CdZnSnPbAs4 [#82] by HSE06 (remark: doubtful: it includes the strain energy of another functional's geometry) => energy of mixing from CdZnSn2As4 and CdZnPb2As4 in the I-4 structure 2.929 meV/atom